[DFT-r2SCAN] BaRhF6 (R-3m): electrons per atom (filled shells, Ba 5p) = 6.0, band centre from the valence band top (filled shells, Ba 5p) = -10.37 eV, electrons per atom (filled shells, Rh 4d) = 6.6, band centre from the valence band top (filled shells, Rh 4d) = -3.35 eV, electrons per atom (filled shells, F 2p) = 5.6, band centre from the valence band top (filled shells, F 2p) = -3.67 eV
[DFT-r2SCAN] Cs2Li3At5 (C2/m), +1.2% biaxial strain in the (100) plane: lowest optical phonon at the zone centre (negative if imaginary) = 19.73 cm⁻¹
[r2SCAN+DMFT at 600 K with a fixed double counting, paramagnetic] Ga2Mn2C (P63/mmc, No. 194), double counting: fixed, bands: r2scan, kelvin: 600: paramagnet's gap by DMFT = 0.0 eV, largest instantaneous local moment along one axis by DMFT = 2.30 μB
[DFT-HSE06] La2CN3Cl (Cmmm), neutral C interstitial, 28-atom cell: largest shift of a host atom = 0.305 Å
[r2SCAN with HSE06 band edges] Dy₃AgGeS₇ (P6₃), Ag antisite on the Dy site, growth conditions giving the lowest defect formation energy (remark: further charges may be stable): formation energy with Fermi level at valence band top (charge -1) = 2.32 eV, formation energy with Fermi level at valence band top (charge -2) = 3.29 eV, formation energy with Fermi level at valence band top (charge -4) = 8.75 eV
[DFT-r2SCAN] AlIn2Y6 (P-62m, No. 189): magnetic moment = 0.52 μB per atom
[r2SCAN + spin-orbit coupling] (NH4)2SrFe(CN)6 (P21/c, No. 14): valence spin splitting = 0.00 meV, valence spin splitting coefficient α = 0.00 eV Å, conduction spin splitting = 0.00 meV, conduction spin splitting coefficient α = 0.00 eV Å
[r2SCAN+rVV10] C6H14O6 (P21): theoretical band gap = 5.84 eV
[DFT-PBEsol] K4InI3Br2 (C2/m), +1% uniaxial strain along [010]: energy relative to the unstrained cell = 0.396 meV/atom, uniaxial stress, positive in tension = 0.314 GPa
[r2SCAN+rVV10] Li2Pd(OH)6·2H2O (P21/c, No. 14): theoretical band gap = 2.57 eV
[DFT-r2SCAN] ordered In0.125Ga0.875N (Cm, No. 8), at a temperature of 600 K: frequency below which heat is carried (50%) = 82 cm-1, frequency below which heat is carried (90%) = 205 cm-1
[DFT-r2SCAN] NbWMn2 (Fm-3m), (331) surface, no spin: work function = 4.04 eV
[OFR2] ZrSc2S3 (P63/mmc, No. 194): density of states within about 0.4 eV of the Fermi level = 0.465 states/eV per atom
[DFT-r2SCAN] AlRu2P (Cmcm, No. 63): quadrupole coupling size (Al) = 1.49 MHz, highest NQR line (Al) = 0.448 MHz, field gradient Vzz (P) = -2.11 ×10²¹ V/m², field gradient's asymmetry (P) = 0.41
[DFT-r2SCAN] NiSnSe (P213) (remark: metallic, and in good metals electrons carry most of the heat): bulk over shear modulus = 1.80, longitudinal sound speed = 4.73 km/s, transverse sound speed = 2.67 km/s, mean sound speed = 2.97 km/s, Debye temperature = 334 K, minimum lattice thermal conductivity = 0.80 W/(m K)
[PBEsol+DMFT] Sn2Cu3Co3 (Pmmm, No. 47), uniaxial [010] strain of -1%: theoretical band gap = 0.00 eV